First-principles data

Co₂ZrBSi in I4mm, Ga(B), 1/5 substitution by PET-OMAD-S (machine-learned potential) -> substitution energy E_sub 1.17 eV
sillenite-type TiBi₁₂O₂₀ by HSE06, on the structure from r2SCANh -> ε∞ (HSE06) 5.36
SrPd2In2 in C2/m by r2SCAN -> DOS at EF 0.46 per eV per atom
SnSi3 in Imm2, -1.6% uniaxial strain along [001] by mBEEF -> ΔE vs. the undeformed cell 2.666 meV atom⁻¹, uniaxial stress (+ tensile, − compressive) -2.305 GPa
AlGaBaNa₂O₂N₂ in P2/m by LDA -> ρ 4.75 g/cm3, formation energy ΔEcp relative to the most competing phases 42 meV atom⁻¹
PaRb₃Se₄ in Cmmm by r2SCAN+rVV10 shifted to the HSE06 gap -> refractive index n along [100] at λ = 589 nm 2.14, real part of the refractive index for E ∥ b at 589 nm 2.43, refractive index along the c axis at 589 nm 2.41
Fr₂TeO₂F₄ in C2/m by r2SCAN -> slope of Eg versus pressure 32.8 meV/GPa, theoretical change in band gap per unit volumetric strain -0.70 eV, theoretical slope of the minimum direct gap vs. ln(V/V0) -0.70 eV, K 21.2 GPa
ZnCa₃O₄ in Cmmm by optB88-vdW (remark: without LO-TO splitting) -> maximum zone-center phonon frequency (no LO-TO splitting) 513 cm-1
SnPdTe₄ in P2/m by r2SCAN+rVV10 -> real relative permittivity (n² − k²) at 633 nm -20, ε″(633 nm) 22
monteponite (CdO), +1.6% (001) biaxial strain, out-of-plane dimension fixed by r2SCAN -> frequency of the lowest Γ-point optical mode (negative values denote imaginary frequencies) 222.2 cm-1
Na₃Al₂P₂O₈F₃ in Cmc2₁ by r2SCAN -> energy above hull (E_hull) 6 meV atom⁻¹, crystal binding energy relative to isolated atoms 5.31 eV/atom, ρ 3.07 g/cm3
Ta₂Ba₃Se₉ in P2₁/c by r2SCAN with spin–orbit coupling -> valence-band spin-splitting energy 0.00 meV, α (VB spin splitting) 0.00 eV Å, conduction-band spin splitting Δc 0.00 meV, spin-splitting strength α in the conduction band 0.00 eV Å
Al₆Au₄Sm in I4/mmm, temperature: melting, phases: both by ab initio molecular dynamics (r2SCAN, at a learned potential's melting point) -> solid-phase volume Vs at the calculated Tm (AIMD) 19.94 Å³ per atom
MoAlIn₂O₆ in R3 by r2SCAN+U -> energy above hull (E_hull) 61 meV atom⁻¹, ρ 6.57 g/cm3
Sm3Tb5N8 in R-3m by r2SCAN (remark: 4f levels left out) -> energy above hull (E_hull) 7 meV atom⁻¹, ρ 9.16 g/cm3
AlZnBO₄ in I4̄ by PBEsol -> frequency of the lowest Γ-point optical mode (negative values denote imaginary frequencies) 180.3 cm-1, average ε∞ 3.184, static refractive index n(0) averaged over directions 1.784, linear birefringence (e-ray index minus o-ray index) -0.005
Ru₃CuO₁₂ in R3c, (101̄1) slab by r2SCAN+U -> surface energy 0.11 J m-2
NiAu₂ScB in P4/mmm by PBEsol -> volume 14.8 Å³ per atom
AuSb₂H₄F₁₆ in P1̄ by r2SCAN+rVV10 -> average Au Bader charge 1.30 e, average Sb Bader charge 3.40 e, average H Bader charge 0.77 e, average F Bader charge -0.70 e
In₃Rh₂Ca₂ in C2/m by r2SCAN -> imaginary part of the dielectric constant due to interband transitions at 3 eV 12, imaginary part of the dielectric constant due to interband transitions at 5 eV 5.5
antifluorite K₂Te, Sb(Te), growth conditions giving the lowest defect formation energy by r2SCAN+rVV10 with HSE06 band edges -> defect formation energy E^f for a mid-gap Fermi level 0.77 eV
HfCdY₂Rb₄O₈ in P312 by HSE06 -> theoretical energy gap 4.70 eV
CoSc₂ in C2/m by r2SCAN -> average Bader volume of Sc 15.2 Å³, average Bader volume of Co 27.4 Å³
SnNiSrN in P4/nmm by HSE06 -> theoretical energy gap 0.00 eV
chalcopyrite GaAgSe₂ by self-consistent phonons (a learned potential corrected by r2SCAN, on DFT's structure as the potential relaxed it when warm) -> dynamical stabilization temperature (SCPH, r2SCAN-corrected potential) 0.0 K, anharmonicity score at 300 K for classical nuclei from SCPH with an r²SCAN-corrected ML potential 0.28, SCPH static frequency of the lowest cell-doubling phonon at 300 K with an r2SCAN-corrected MLIP 25 cm-1, static ω(Γ) of the lowest optical branch at T = 300 K (SCPH, ML potential corrected to r2SCAN) 23 cm-1, static frequency of the softest zone-centre optic mode, when that mode is polar, from SCPH at 300 K using an r²SCAN-corrected interatomic potential 23 cm-1, static ω_min in the supercell (SCPH, r2SCAN-corrected ML potential, T = 300 K) 20 cm-1
NbTiN₂ in P4/mmm by r2SCAN -> niobium electric field gradient (Vzz) -1.31 ×10²¹ V/m², EFG asymmetry parameter η at the Nb site 0.00, magnitude of e²qQ/h at the Nb site 10.1 MHz, Nb NQR frequency ν_NQR (highest line) 1.69 MHz
AlAuTa in P6̄2m by LDA (remark: doubtful: it includes the strain energy of another functional's geometry) -> formation energy -0.13 eV/atom
VMgO₃ in R3̄, spin-paired calculation by LDA -> theoretical energy gap 0.00 eV
LiSrAs in P6₃/mmc by vdW-DF-C09 -> orientationally averaged effective hole mass (harmonic average) 0.205 m0, Hill shear modulus 37.89 GPa, VRH Young's modulus 88.52 GPa, elastic constant C11 104.9 GPa, elastic constant C12 18.12 GPa
SnI₂O₆F₂ in P2₁ by r2SCAN and r2SCAN+rVV10 -> εs 10.2
wurtzite BeO in P63mc, vacancy of O next to a vacancy of O by HSE06 (remark: v_O–v_O(+4) may not be converged) -> E(4+/2+) - E_VBM 2.82 eV, E_CBM - E(4+/2+) 6.75 eV
PdCoO₂(0001) grown on InVO₄(001) by r2SCAN+rVV10 (remark: this method failed a lab check: work of separation) -> work of separation 2.03 J m-2